{"compound": "RuPdSi4", "space_group": "No. 166", "method": "SCAN+rVV10", "unit cell volume (hexagonal axes) [Å³]": 272.0, "number of atoms in the cell": 18}
{"compound": "Cd2ZnTe3", "space_group": "Imm2", "method": "SevenNet-0 (machine-learned potential)", "volume of the conventional unit cell [Å³]": 407.6, "number of atoms in the cell": 12, "volume per atom [Å³]": 33.97}
{"compound": "2H-barium nickelate", "space_group": "No. 194", "method": "r2SCAN+U", "conventional cell volume [Å³]": 132.1, "number of formula units Z": 2, "volume per atom [Å³]": 13.21}
{"compound": "C20H20N6NiO10", "space_group": "No. 2", "method": "r2SCAN+rVV10", "unit cell volume (57 atoms) [Å³]": 523.8}
{"compound": "Li6AsBi", "space_group": "No. 38", "method": "r2SCAN", "volume of the unit cell (16 atoms) [Å³]": 293.4, "volume per atom [Å³]": 18.34}
{"compound": "HfTi3Si4", "space_group": "No. 47", "method": "WC", "cell volume V (8 atoms) [Å³]": 120.3}
{"compound": "Sr3LaIn4", "space_group": "P4/mmm", "method": "HSE06", "unit-cell volume [Å³]": 264.0, "number of atoms in the cell": 8}
{"compound": "C18H14O2S2", "space_group": "No. 2", "method": "rVV10", "volume of the unit cell (36 atoms) [Å³]": 367.9}
{"compound": "Ba6BiB3S12", "space_group": "No. 14", "method": "HSE06", "unit-cell volume (88 atoms) [Å³]": 2293}
{"compound": "Ge2As2S", "space_group": "No. 9", "method": "r2SCAN+rVV10", "unit cell volume [Å³]": 467.0, "number of atoms in the cell": 20}
{"compound": "Y12AlSn3", "space_group": "P4/mmm", "method": "r2SCAN", "unit-cell volume (16 atoms) [Å³]": 448.3, "volume per atom [Å³]": 28.02}
{"compound": "Pd2Ni", "space_group": "Immm", "method": "r2SCAN", "unit cell volume (Z = 2) [Å³]": 82.08, "volume per atom [Å³]": 13.68}
{"compound": "NbAu2", "space_group": "I4/mmm", "method": "r2SCAN", "unit cell volume [Å³]": 104.8, "number of formula units Z": 2}
{"compound": "strontium mononitride (SrN)", "space_group": "No. 12", "method": "PBEsol", "unit-cell volume (Z = 8) [Å³]": 333.0, "volume per atom [Å³]": 20.82}
{"compound": "Ca2YTe3", "space_group": "P-3m1", "method": "TM", "unit cell volume [Å³]": 181.6, "number of formula units Z": 1}
{"compound": "Si3GeO8", "space_group": "Immm", "method": "r2SCAN", "unit cell volume [Å³]": 196.2, "number of atoms in the cell": 24}
{"compound": "La3Ga3V2O12", "space_group": "No. 230", "method": "r2SCAN", "volume of the conventional unit cell [Å³]": 2053, "number of atoms in the cell": 160}
{"compound": "selenium dioxide (SeO2)", "space_group": "No. 9", "method": "rev-vdW-DF2", "remark": "doubtful: it relaxed to a cell whose proportions differ from the given one's by over 8%", "unit cell volume [Å³]": 378.9, "number of formula units Z": 8}
{"compound": "Na3SrEu2BiSb2", "space_group": "No. 38", "method": "r2SCAN+rVV10", "volume of the unit cell [Å³]": 557.5, "number of formula units Z": 2}
{"compound": "AgPbBr3", "space_group": "No. 6", "method": "PET-MAD-S 1.6 (machine-learned potential)", "cell volume [Å³]": 185.2, "number of atoms in the cell": 5}
{"compound": "K2NaGaAs2", "space_group": "Ibam", "method": "PBE", "cell volume V [Å³]": 680.2, "number of formula units Z": 4}
{"compound": "zirconium disulfide (ZrS2)", "space_group": "No. 225", "method": "GFN1-xTB (tight binding)", "unit cell volume (Z = 4) [Å³]": 244.7}
{"compound": "BaCaAg2AsP", "space_group": "No. 12", "method": "r2SCAN", "unit cell volume (24 atoms) [Å³]": 578.3}
{"compound": "Al4Ga2PNAs4", "space_group": "C222", "method": "LDA", "unit-cell volume [Å³]": 462.2, "number of formula units Z": 2}
{"compound": "InAl2P2As", "space_group": "No. 156", "method": "PBE", "volume of the unit cell (Z = 1) [Å³]": 141.1}
{"compound": "L12 Pt3Ag", "space_group": "No. 221", "method": "PBEsol", "cell volume V [Å³]": 61.21, "number of formula units Z": 1}
{"compound": "Nb2Cu2B", "space_group": "No. 12", "method": "r2SCAN", "unit cell volume (160 atoms) [Å³]": 2064}
{"compound": "BaPdPt2O6", "space_group": "No. 65", "method": "PBEsol", "unit-cell volume (20 atoms) [Å³]": 254.9}
{"compound": "PbSi2Ge3", "space_group": "No. 119", "method": "PET-OMAD-S (machine-learned potential)", "unit cell volume (Z = 2) [Å³]": 291.1}
{"compound": "Bi15Sc16TcO48", "space_group": "No. 1", "method": "r2SCAN", "unit cell volume (80 atoms) [Å³]": 1092}
{"compound": "InGaN2", "space_group": "R3m", "method": "PBE", "volume of the unit cell (hexagonal axes) [Å³]": 166.9, "number of atoms in the cell": 12}
{"compound": "Co6Pd3Se8", "space_group": "R-3m", "method": "r2SCAN", "volume of the conventional unit cell (hexagonal axes) [Å³]": 954.7, "number of atoms in the cell": 51, "volume per atom [Å³]": 18.72}